Computed values

Compound, Symmetry, System, Functional, Result
InPdTiMg, #99, -, AM05, volume 17.8 Å³/atom
La7Ni8ScO16(O2)8, P1, -, r2SCAN+U, formation energy -1.87 eV/atom
BiSnPd₄Mg₂, #166, -, r2SCAN, states at Fermi level with spin-orbit coupling 0.34 per eV per atom
KYS2, R-3m, at 300 K, r2SCAN+rVV10, frequency below which heat is carried in 100 nm grains (50%) 89 cm-1; frequency below which heat is carried in 100 nm grains (90%) 167 cm-1